First-principles data

[r2SCAN] ZnIr5Mo4 (space group P4/mmm, #123): average volume per atom = 14.5 Å3/atom
[r2SCAN + SOC] C2H3N (methyl cyanide) (space group Cmc21, #36): spin-orbit-induced spin splitting in the valence band = 0.00 meV, spin splitting of the conduction band = 0.00 meV
[PBEsol] BeCd7S6Se2 (space group P3m1, #156), (11-20)-plane biaxial strain: +1%: m_e* = 0.12 m0
[r2SCAN] beta-gallia, lithium interstitial defect adjacent to carbon replacing oxygen (Li_i–C_O) (remark: the host may rearrange around C_O–Li_i(+3)): metastable (+2/+3) defect level above the top of the valence band = 1.19 eV
[BEEF-vdW] CdI2-type zirconium ditelluride, under uniaxial strain of +3% in the [11-20] direction, other dimensions fixed: near-Fermi-level density of states (DOS, window half-width ≈ 0.2 eV) = 0.268 states/eV per atom, average electron speed at the Fermi level = 3.725 10⁵ m/s, total energy per atom referenced to zero strain = 5.086 meV atom⁻¹, uniaxial stress (tension positive) = 1.759 GPa
[HSE06] NiIrSi (space group F-43m, #216), (110) surface, 11.5 Å thick film: near-Fermi-level density of states (DOS, window half-width ≈ 0.2 eV) = 0.431 states/eV per atom
[r2SCAN] Mg8AgIn2 (space group P4/mmm): spectral reflectance R(λ) at 450 nm = 84 %, spectral reflectance R(λ) at 550 nm = 83 %, spectral reflectance R(λ) at 633 nm = 83 %, spectral reflectance R(λ) at 650 nm = 83 %
[HSE06] RuAgF7 (space group P21/c, #14): calculated bandgap = 2.68 eV
[r2SCAN] Mo14NbTi (space group Cmmm, #65): near-Fermi-level density of states (DOS, window half-width ≈ 0.4 eV) = 0.548 states/eV per atom
[r2SCAN+rVV10] ZnCdTe2 (space group P-4m2, #115), (100) surface, CdTe-terminated, with ZnTe beneath, from the bulk band edges: VBM depth below vacuum = 5.35 eV
[r2SCAN] Cd4SiS6 (space group Cc, #9): bulk/shear modulus ratio = 2.19, longitudinal sound velocity v_L = 3.95 km s⁻¹, speed of sound (transverse waves) = 2.11 km s⁻¹, average elastic wave velocity v_m = 2.36 km s⁻¹, Debye temperature = 245 K, κ_L,min = 0.56 W/(m K)
[r2SCAN] Ruddlesden-Popper Mo2Sr3O7, (101) surface: surface energy σ = 1.22 J/m²
[DD-r2SCANH] W4Se5STe2 (space group P1, #1): calculated smallest valence-to-conduction band gap at the same k-point = 1.696 eV
[HSE06] Rb2PtI6O18 (space group R-3, #148): calculated bandgap = 4.07 eV
[HSE06 + SOC] Te2SeO7 (space group Pmn21, #31), hole transport: Seebeck coefficient at 900 K and a carrier concentration of 1e+18 cm⁻³ = 705 uV/K, Seebeck coefficient at 900 K and a carrier concentration of 1e+19 cm⁻³ = 507 uV/K, Seebeck coefficient at 900 K and a carrier concentration of 1e+20 cm⁻³ = 310 uV/K, Seebeck coefficient at 900 K and a carrier concentration of 1e+21 cm⁻³ = 122 uV/K
[r2SCAN+U] FeCuAgO4 (space group C2/m, #12): maximum integrated spin magnetization within an atomic sphere = 3.39 μ_B, altermagnetic stabilisation energy, min E_other − min E_AM = -7.4 meV per magnetic atom